Crystal  Symmetry  Functional  min. optical phonon freq. at Γ (imag. as negative) [1/cm]
RbInSe  Cmcm  vdW-DF2  26.28